Sc$_{3}$Pd$_{2}$Ga$_{4}$ (P$\bar{6}$, hexagonal); AM05; cell volume V (9 atoms): 152.4 Å³; volume per atom: 16.94 Å³
BaZn$_{2}$Si (R$\bar{3}$m, rhombohedral); MACE-MPA-0 (machine-learned potential); unit cell volume (hexagonal axes, 12 atoms): 296.8 Å³